Calculated properties

1. GaPd14Sc in P4/mmm: r2SCAN meta-GGA orbital-resolved DOS at E_F for Sc 3d (eV⁻¹ per Sc atom) 0.14, orbital-resolved DOS at E_F for Pd 4d (eV⁻¹ per Pd atom) 0.97, orbital-resolved DOS at E_F for Ga 4s (eV⁻¹ per Ga atom) 0.090, orbital-resolved DOS at E_F for Ga 4p (eV⁻¹ per Ga atom) 0.22
2. Hf2Sc8Zr in C2/m: r2SCAN meta-GGA intraband plasma frequency 1.69 eV, root mean square (RMS) electron velocity on the Fermi surface 1.57 ×10⁵ m/s, resistivity–mean free path product (ρλ) 29.4 ×10⁻¹⁶ Ω m², ħω_p,min 1.44 eV, maximum plasma frequency 1.84 eV, resistivity × MFP along the best axis 23.4 ×10⁻¹⁶ Ω m²
3. O7PbTi3 in P21/m: r2SCAN meta-GGA orientation-averaged linear expansion coefficient α(300 K) 9.1 ppm/K, average linear thermal expansion coefficient between 300 and 1000 K 10.4 ppm/K, fully quasi-harmonic thermal expansion coefficient at room temperature 9.7 ppm/K, Gruneisen constant at room temperature 1.50, thermal pressure coefficient at room temperature 3.9 MPa/K, relative volume increase due to zero-point motion 0.70 % of volume
4. Rb2SrO2 in P-3m1: r2SCAN meta-GGA volume 24.8 A^3/atom